Computed values

BaPd$_2$Cu$_3$ (space group P6/mmm, No. 191) by PBEsol → unit cell volume (Z = 1) 102.6 Å³
AgBe3AlS5 (space group P3m1) by r2SCAN → unit cell volume 159.8 Å³, number of formula units Z 1, volume per atom 15.98 Å³